First-principles data

tetragonal HfN4TiZr2 (I-4m2, No. 119), neutral missing N atom (next to 1 Hf, 2 Ti and 3 Zr), 32-atom supercell; DFT-r2SCAN; mean outward shift of the defect site's first shell of neighbours: 0.035 Å; largest shift of a host atom: 0.081 Å
tetragonal Fe2Pd9Rh (P4/mmm, No. 123), neutral antisite Pd on the Rh sublattice, 48-atom supercell; DFT-r2SCAN; mean outward shift of the defect site's first shell of neighbours: 0.020 Å; largest shift of a host atom: 0.024 Å
trigonal CrLaO8P2 (P-3, No. 147), neutral antisite Cr on the P sublattice, 36-atom supercell; DFT-r2SCAN; mean outward shift of the defect site's first shell of neighbours: 0.153 Å; largest shift of a host atom: 0.189 Å
rhombohedral copper chromium disulfide (R3m, No. 160), neutral antisite Cr on the Cu sublattice, 28-atom supercell; DFT-PBEsol; mean outward shift of the defect site's first shell of neighbours: 0.004 Å; largest shift of a host atom: 0.056 Å